Compound  Space group  Functional  Refractive index for 589 nm light polarised normal to the c axis  Refractive index along the c axis at 589 nm
Cu2Ti3Nb(PO4)6  R3  r²SCAN+U shifted to the HSE06 gap  1.81  1.32
Ca2CuFeO3Se  P4/nmm  r²SCAN shifted to the HSE06 gap  2.51  2.45